First-principles data

[WC] monoclinic O4 Rb4 Ru1 in C2/m, sheared by +1.12% between the [100] and [010] axes: largest spin moment on one atom = 1.253 μB
[HSE03] hexagonal americium trichloride in P6₃/m: largest spin moment on one atom = 5.786 μB
[GGA-PBEsol] cubic B1 Ce1 Ir3 in Pm3̄m: largest spin moment on one atom = 0.167 μB, Poisson's ratio (Hill average) = 0.385, longitudinal speed of sound in a polycrystal = 4.476 km/s, transverse speed of sound in a polycrystal = 1.938 km/s, elastic Debye temperature = 264.0 K
[AM05] monoclinic Cr1 Cu2 Ga1 O4 in C2/m: largest spin moment on one atom = 2.623 μB